DFT-r2SCAN run on Ti6Ru2C5 (R-3m) finished: unit cell volume (hexagonal axes) = 438.8 Å³, number of atoms in the cell = 39, volume per atom = 11.25 Å³
rigid-ion Morse (force field) run on monoclinic Ca3 Ge4 Mg1 O12 (Pm) finished: unit cell volume = 205.3 Å³, number of atoms in the cell = 20
HSE06+D3 run on MoTeSe (P-3m1) finished: unit cell volume (Z = 2) = 124.9 Å³, volume per atom = 20.82 Å³
r²SCAN+rVV10 run on rhombohedral Cd2 S1 Te1 (R3m) finished: cell volume V (hexagonal axes) = 354.8 Å³, number of formula units Z = 3, volume per atom = 29.57 Å³
DFT-PBE run on tetragonal BaLa₅Sb₃ (barium lanthanum antimonide) (I4/mmm) finished: cell volume V (36 atoms) = 1247 Å³
DFT-HSE06 run on triclinic Ba1 La1 N3 Nb2 O3 (P1) finished: unit cell volume (Z = 1) = 137.4 Å³, volume per atom = 13.74 Å³
DFT-r2SCAN run on V6WRe (P4/mmm) finished: unit-cell volume (8 atoms) = 109.2 Å³
EAM (force field) run on Mo2CuNiAl8 (P4/mmm) finished: volume of the unit cell = 239.7 Å³, number of formula units Z = 1
r²SCAN+rVV10 run on orthorhombic inverse perovskite Sr₃SiO finished: volume of the conventional unit cell (Z = 4) = 507.2 Å³, volume per atom = 25.36 Å³
rev-vdW-DF2 run on orthorhombic BaPbO₂ (barium lead oxide) (Pmn2₁) finished: cell volume V (8 atoms) = 157.4 Å³
DFT-HSE06 run on CrSi2-type TaGe₂ finished: volume of the conventional unit cell = 143.6 Å³, number of formula units Z = 3
MACE-MPA-0 (machine-learned potential) run on cubic Ta₂CrFe intermetallic (Pm3̄m) finished: volume of the unit cell (Z = 4) = 232.8 Å³